| compound | space group | functional | result |
|---|---|---|---|
| Cr2SnTe4 | Fd-3m, No. 227 | r²SCAN+rVV10 | E_hull 92 meV per atom; cohesive energy E_c 3.31 eV/atom; Fermi-level density of states 0.60 per eV per atom; Sommerfeld parameter γ from the bare DOS at E_F 9.87 mJ/(mol K²); mass per unit volume 5.84 g/cm³; formation energy with SOC -0.307 eV/atom |
| Nb6WMn | I4/mmm | r2SCAN | E_hull 53 meV per atom; cohesive energy E_c 6.19 eV/atom; Fermi-level density of states 0.99 per eV per atom; Sommerfeld parameter γ from the bare DOS at E_F 18.64 mJ/(mol K²); mass per unit volume 9.67 g/cm³; formation energy with SOC 0.035 eV/atom |
| AgAu3Pt | C2/c, No. 15 | r2SCAN | E_hull 26 meV per atom; cohesive energy E_c 3.79 eV/atom; Fermi-level density of states 0.28 per eV per atom; Sommerfeld parameter γ from the bare DOS at E_F 3.35 mJ/(mol K²); mass per unit volume 17.51 g/cm³; formation energy with SOC -0.018 eV/atom |
| Ga2Te2Ti5 | Cmce, No. 64 | r2SCAN | E_hull 26 meV per atom; cohesive energy E_c 4.36 eV/atom; Fermi-level density of states 0.43 per eV per atom; Sommerfeld parameter γ from the bare DOS at E_F 9.00 mJ/(mol K²); mass per unit volume 6.39 g/cm³; formation energy with SOC -0.622 eV/atom |
| Ni5Sb | Cmmm, No. 65 | r2SCAN | E_hull 61 meV per atom; cohesive energy E_c 4.33 eV/atom; Fermi-level density of states 1.16 per eV per atom; Sommerfeld parameter γ from the bare DOS at E_F 16.38 mJ/(mol K²); mass per unit volume 9.67 g/cm³; formation energy with SOC -0.022 eV/atom |
| AlBa2GePt6 | C2/m, No. 12 | r2SCAN | E_hull 67 meV per atom; cohesive energy E_c 5.37 eV/atom; Fermi-level density of states 0.34 per eV per atom; Sommerfeld parameter γ from the bare DOS at E_F 7.9 mJ/(mol K²); mass per unit volume 11.71 g/cm³; formation energy with SOC -0.762 eV/atom |
| ZrPd2Cd | Fm-3m | r2SCAN | E_hull 3 meV per atom; cohesive energy E_c 4.36 eV/atom; Fermi-level density of states 0.61 per eV per atom; Sommerfeld parameter γ from the bare DOS at E_F 5.76 mJ/(mol K²); mass per unit volume 9.83 g/cm³ |
| MgMn4Sn6 | I-42m, No. 121 | r2SCAN | E_hull 146 meV per atom; cohesive energy E_c 3.04 eV/atom; Fermi-level density of states 0.43 per eV per atom; Sommerfeld parameter γ from the bare DOS at E_F 11.2 mJ/(mol K²); mass per unit volume 6.76 g/cm³; formation energy with SOC 0.074 eV/atom |
| ordered KMg0.5Zn1.5F6 | R-3m, No. 166 | r2SCAN | E_hull 47 meV per atom; cohesive energy E_c 3.64 eV/atom; Fermi-level density of states 0.27 per eV per atom; Sommerfeld parameter γ from the bare DOS at E_F 5.67 mJ/(mol K²); mass per unit volume 3.28 g/cm³ |
| AcCuO3 | Pm-3m, No. 221 | r2SCAN | E_hull 0.0 meV per atom; cohesive energy E_c 5.47 eV/atom; Fermi-level density of states 0.07 per eV per atom; Sommerfeld parameter γ from the bare DOS at E_F 0.80 mJ/(mol K²); mass per unit volume 9.38 g/cm³; formation energy with SOC -2.272 eV/atom |
| Pd2ScZn10 | Fmmm, No. 69 | r2SCAN | E_hull 76 meV per atom; cohesive energy E_c 2.35 eV/atom; Fermi-level density of states 0.41 per eV per atom; Sommerfeld parameter γ from the bare DOS at E_F 12.7 mJ/(mol K²); mass per unit volume 7.69 g/cm³ |
| BaMg2Sn2 | P4/nmm, No. 129 | r2SCAN | E_hull 10 meV per atom; cohesive energy E_c 2.96 eV/atom; Fermi-level density of states 0.22 per eV per atom; Sommerfeld parameter γ from the bare DOS at E_F 2.60 mJ/(mol K²); mass per unit volume 4.81 g/cm³; formation energy with SOC -0.570 eV/atom |
| Fe2PdSc8 | C2/m, No. 12 | r2SCAN | E_hull 156 meV per atom; cohesive energy E_c 4.22 eV/atom; Fermi-level density of states 0.68 per eV per atom; Sommerfeld parameter γ from the bare DOS at E_F 17.7 mJ/(mol K²); mass per unit volume 4.18 g/cm³ |
| ordered TiFeNiGa0.5Al0.5 | P-4m2, No. 115 | r2SCAN | E_hull 27 meV per atom; cohesive energy E_c 4.75 eV/atom; Fermi-level density of states 0.42 per eV per atom; Sommerfeld parameter γ from the bare DOS at E_F 3.92 mJ/(mol K²); mass per unit volume 7.00 g/cm³ |
| CdF12Li6 | R-3, No. 148 | r2SCAN | E_hull 141 meV per atom; cohesive energy E_c 3.38 eV/atom; Fermi-level density of states 0.38 per eV per atom; Sommerfeld parameter γ from the bare DOS at E_F 16.9 mJ/(mol K²); mass per unit volume 3.15 g/cm³ |
| As7Ho2Ni12 | P-6, No. 174 | r2SCAN | E_hull 0.0 meV per atom; Fermi-level density of states 0.52 per eV per atom; Sommerfeld parameter γ from the bare DOS at E_F 25.6 mJ/(mol K²); mass per unit volume 9.15 g/cm³ |
| B6ScV2 | P6/mmm, No. 191 | r2SCAN | E_hull 25 meV per atom; cohesive energy E_c 6.44 eV/atom; Fermi-level density of states 0.24 per eV per atom; Sommerfeld parameter γ from the bare DOS at E_F 5.13 mJ/(mol K²); mass per unit volume 4.60 g/cm³ |
| GaNdNi | Pnma, No. 62 | r2SCAN | E_hull 0.0 meV per atom; Fermi-level density of states 0.63 per eV per atom; Sommerfeld parameter γ from the bare DOS at E_F 4.44 mJ/(mol K²); mass per unit volume 7.99 g/cm³ |
| As3La2Ni4Pd | P-4m2, No. 115 | r2SCAN | E_hull 64 meV per atom; cohesive energy E_c 4.74 eV/atom; Fermi-level density of states 0.65 per eV per atom; Sommerfeld parameter γ from the bare DOS at E_F 15.3 mJ/(mol K²); mass per unit volume 8.25 g/cm³ |
| Mn3SeI7 | P3m1 | r²SCAN+U+rVV10 | E_hull 158 meV per atom; Fermi-level density of states 0.63 per eV per atom; Sommerfeld parameter γ from the bare DOS at E_F 16.3 mJ/(mol K²); mass per unit volume 5.33 g/cm³; formation energy with SOC -0.538 eV/atom |
| FeGa2Ti2 | I41/amd, No. 141 | r2SCAN | E_hull 75 meV per atom; cohesive energy E_c 4.30 eV/atom; Fermi-level density of states 0.17 per eV per atom; Sommerfeld parameter γ from the bare DOS at E_F 2.05 mJ/(mol K²); mass per unit volume 6.36 g/cm³ |
| MgRuP | Pnma | r2SCAN | E_hull 0.0 meV per atom; cohesive energy E_c 4.49 eV/atom; Fermi-level density of states 0.40 per eV per atom; Sommerfeld parameter γ from the bare DOS at E_F 2.85 mJ/(mol K²); mass per unit volume 5.93 g/cm³ |
| B10La2O19Y | C2, No. 5 | r2SCAN | E_hull 66 meV per atom; cohesive energy E_c 6.87 eV/atom; Fermi-level density of states 0.18 per eV per atom; Sommerfeld parameter γ from the bare DOS at E_F 14.1 mJ/(mol K²); mass per unit volume 3.88 g/cm³ |
| Ir7Rh | Fm-3m, No. 225 | r2SCAN | E_hull 3 meV per atom; cohesive energy E_c 6.92 eV/atom; Fermi-level density of states 0.92 per eV per atom; Sommerfeld parameter γ from the bare DOS at E_F 17.36 mJ/(mol K²); mass per unit volume 21.25 g/cm³; formation energy with SOC -0.017 eV/atom |
| GaIrPtZn | F-43m, No. 216 | r2SCAN | E_hull 85 meV per atom; cohesive energy E_c 4.74 eV/atom; Fermi-level density of states 0.45 per eV per atom; Sommerfeld parameter γ from the bare DOS at E_F 4.24 mJ/(mol K²); mass per unit volume 15.51 g/cm³; formation energy with SOC -0.436 eV/atom |
| Ga4PdSc | Cmcm, No. 63 | r2SCAN | E_hull 40 meV per atom; cohesive energy E_c 3.77 eV/atom; Fermi-level density of states 0.25 per eV per atom; Sommerfeld parameter γ from the bare DOS at E_F 3.60 mJ/(mol K²); mass per unit volume 6.99 g/cm³ |
| BeCoNpP2 | I-4m2, No. 119 | r2SCAN | E_hull 65 meV per atom; cohesive energy E_c 4.72 eV/atom; Fermi-level density of states 0.50 per eV per atom; Sommerfeld parameter γ from the bare DOS at E_F 5.95 mJ/(mol K²); mass per unit volume 8.58 g/cm³; formation energy with SOC -0.774 eV/atom |
| YGaSi | I41md | r2SCAN | E_hull 7 meV per atom; cohesive energy E_c 4.60 eV/atom; Fermi-level density of states 0.15 per eV per atom; Sommerfeld parameter γ from the bare DOS at E_F 1.08 mJ/(mol K²); mass per unit volume 5.25 g/cm³ |
| As2FeMn2 | Ibam, No. 72 | r2SCAN | E_hull 44 meV per atom; cohesive energy E_c 3.69 eV/atom; Fermi-level density of states 0.21 per eV per atom; Sommerfeld parameter γ from the bare DOS at E_F 2.50 mJ/(mol K²); mass per unit volume 6.14 g/cm³ |
| Sr2TiRuO6 | Fm-3m | r2SCAN | E_hull 0.0 meV per atom; cohesive energy E_c 5.93 eV/atom; Fermi-level density of states 0.20 per eV per atom; Sommerfeld parameter γ from the bare DOS at E_F 4.6 mJ/(mol K²); mass per unit volume 5.81 g/cm³ |
| Co4Ir2Rh3 | C2/m, No. 12 | r2SCAN | E_hull 43 meV per atom; cohesive energy E_c 5.48 eV/atom; Fermi-level density of states 0.78 per eV per atom; Sommerfeld parameter γ from the bare DOS at E_F 16.56 mJ/(mol K²); mass per unit volume 13.38 g/cm³; formation energy with SOC 0.016 eV/atom |
| Cu5Ni | C2/m, No. 12 | r2SCAN | E_hull 17 meV per atom; cohesive energy E_c 4.00 eV/atom; Fermi-level density of states 0.40 per eV per atom; Sommerfeld parameter γ from the bare DOS at E_F 5.64 mJ/(mol K²); mass per unit volume 9.28 g/cm³ |